DFT results

At the r²SCAN+rVV10 level, Ba7Fe6S14 [C2/c] shows a conventional cell volume (Z = 4) of 2730 Å³ and a volume per atom of 25.28 Å³.
At the r²SCAN level, LaSBr [P21/c] shows a volume of the unit cell of 361.6 Å³, a number of atoms in the cell of 12 and a volume per atom of 30.13 Å³.
At the r²SCAN+rVV10 level, Pd2CoCuIn8 [I4/mmm] shows a cell volume V (Z = 2) of 494.4 Å³ and a volume per atom of 20.60 Å³.
According to LAK, MoP [P-6m2] has a conventional cell volume of 29.54 Å³ and a number of atoms in the cell of 2.
According to GGA-PBEsol, B2Al4N5As [P3m1] has a volume of the unit cell of 126.8 Å³ and a number of atoms in the cell of 12.
According to DFT-LDA, CdNiCl4 [C2/m] has a cell volume V (Z = 2) of 241.5 Å³ and a volume per atom of 20.12 Å³.
At the r²SCAN level, Li4Sr [I4/mmm] shows a unit-cell volume of 289.1 Å³ and a number of formula units Z of 2.
At the GGA-PBE level, wurtzite CdS shows a conventional cell volume of 105.3 Å³ and a number of atoms in the cell of 4.
At the r²SCAN level, Zr2Pd9Hg [P4/mmm] shows a cell volume of 193.1 Å³ and a number of atoms in the cell of 12.
According to r²SCAN, rhombohedral FeF3 has a unit cell volume (hexagonal axes, 24 atoms) of 307.4 Å³.
At the GGA-PBEsol level, Ga2PN [P-4m2] shows a unit-cell volume (Z = 1) of 61.53 Å³ and a volume per atom of 15.38 Å³.
According to HSE06+D3, ScI3 [R-3] has a unit-cell volume (hexagonal axes, 24 atoms) of 962.8 Å³.
According to MACE-MPA-0 (machine-learned potential), TiVRh2 [P4/mmm] has a unit-cell volume of 57.26 Å³, a number of formula units Z of 1 and a volume per atom of 14.31 Å³.
At the PBE+D3 level, LuS [F-43m] shows a cell volume of 208.1 Å³ and a number of formula units Z of 4.
At the HSE level, sulvanite Cu3NbSe4 [P-43m] shows a cell volume V (8 atoms) of 189.2 Å³.
At the GGA-PBEsol level, Au3Ag3Sn2 [Pmm2] shows a volume of the unit cell (Z = 1) of 150.6 Å³ and a volume per atom of 18.82 Å³.
At the r²SCAN+U level, Np2BrF6 [C2/m] shows a cell volume V (Z = 2) of 290.0 Å³ and a volume per atom of 16.11 Å³.
At the r²SCAN level, Ba4Bi2O [I4mm] shows a unit cell volume of 530.0 Å³ and a number of formula units Z of 2.
At the MACE-MPA-0 (machine-learned potential) level, In3Ga2Sb5 [I-4m2] shows a unit cell volume of 669.8 Å³ and a number of atoms in the cell of 20.
According to r²SCAN+rVV10, Rb3Nd2AcS6 [C2/m] has a unit cell volume of 724.3 Å³ and a number of formula units Z of 2.
At the r²SCAN level, NbRuCu [I4mm] shows a unit cell volume (Z = 2) of 87.21 Å³ and a volume per atom of 14.54 Å³.
According to r²SCAN, Na2BaTa2O7 [I4/mmm] has a unit cell volume of 327.4 Å³ and a number of formula units Z of 2.
According to PBE0, Li3NbO4 [C2] has a cell volume (Z = 4) of 292.8 Å³.
At the GFN1-xTB (tight binding) level, AlGa3As3P [R3m] shows a unit cell volume (hexagonal axes) of 552.4 Å³ and a number of formula units Z of 3.
According to SevenNet-l3i5+D3(BJ) (machine-learned potential), Mg3MoN4 [C2/m] has a unit cell volume of 383.9 Å³, a number of atoms in the cell of 32 and a volume per atom of 12.00 Å³.
According to r²SCAN, Cs3SbAsI9 [P3m1] has a unit cell volume of 637.3 Å³, a number of formula units Z of 1 and a volume per atom of 45.52 Å³.
At the GGA-PBE level, Sb4N5 [I4/m] shows a unit cell volume of 276.5 Å³ and a number of formula units Z of 2.
According to SevenNet-0 (machine-learned potential), LuInO3 [Pnma] has a volume of the conventional unit cell (Z = 4) of 260.4 Å³.
According to LAK, BeOsSn [I4mm] has a volume of the unit cell (6 atoms) of 88.25 Å³.
At the GGA-PBEsol level, Al5PAs4 [R3m] shows a volume of the conventional unit cell (hexagonal axes, 30 atoms) of 672.2 Å³ and a volume per atom of 22.41 Å³.
At the r²SCAN+rVV10 level, CdSnF4 [Aem2] shows a unit cell volume of 352.3 Å³ and a number of formula units Z of 4.
At the r²SCAN level, Be3SiS5 [P63mc] shows a cell volume of 393.7 Å³ and a number of formula units Z of 2.